Simulation summary

r²SCAN+rVV10 gives hexagonal La3CuGeSe7 in P6_3, No. 173 a cell volume (Z = 2) of 612.2 Å³ and a volume per atom of 25.51 Å³.
PBEsol predicts that wurtzite ZnSe has a unit-cell volume of 89.31 Å³, a number of formula units Z of 2 and a volume per atom of 22.33 Å³.
PBEsol gives tetragonal VNb2 in I4/mmm, No. 139 a unit cell volume of 96.11 Å³ and a number of formula units Z of 2.
PET-MAD-S 1.6 (machine-learned potential) predicts that cubic HfAuCu4 in F-43m, No. 216 has a volume of the unit cell of 324.4 Å³ and a number of atoms in the cell of 24.
GFN1-xTB (tight binding) gives rhombohedral Ga7P4As3 in R3, No. 146 a cell volume V (hexagonal axes, Z = 3) of 969.5 Å³.
r2SCAN gives YCu3(OH)6Cl3 in P-3m1 a unit cell volume (19 atoms) of 221.3 Å³.
r2SCAN predicts that rhombohedral CaNiCu2Ga4 in R-3m, No. 166 has a conventional cell volume (hexagonal axes, Z = 3) of 391.2 Å³.
r²SCAN+rVV10 gives willemite (Zn2SiO4) a volume of the conventional unit cell (hexagonal axes, Z = 18) of 1551 Å³.
r²SCAN-L predicts that monoclinic NbV2Al3 in C2/m, No. 12 has a unit-cell volume of 179.0 Å³ and a number of formula units Z of 2.
r2SCAN predicts that rhombohedral Cu5AlO4 in R3m, No. 160 has a conventional cell volume (hexagonal axes, 120 atoms) of 1360 Å³ and a volume per atom of 11.33 Å³.
MACE-MPA-0+D3(BJ) (machine-learned potential) predicts that Sb3PS2Se4 in Cm has a cell volume V of 523.6 Å³ and a number of atoms in the cell of 20.
r2SCAN predicts that cubic ZnGa5O8 in F-43m, No. 216 has a unit cell volume of 593.6 Å³, a number of atoms in the cell of 56 and a volume per atom of 10.60 Å³.
r2SCAN gives hexagonal Gd2Zn6Ge3 in P-62m, No. 189 a volume of the conventional unit cell of 197.8 Å³ and a number of atoms in the cell of 11.
r²SCAN+U predicts that hexagonal Zn2Fe3In6VO18 in P-62m, No. 189 has a cell volume V (Z = 1) of 354.3 Å³.
PBEsol predicts that NbMo3Co3 in P-6m2 has a volume of the conventional unit cell (7 atoms) of 92.54 Å³.
SOGGA gives Zr4PdAg in P4/mmm a unit-cell volume of 119.3 Å³, a number of atoms in the cell of 6 and a volume per atom of 19.88 Å³.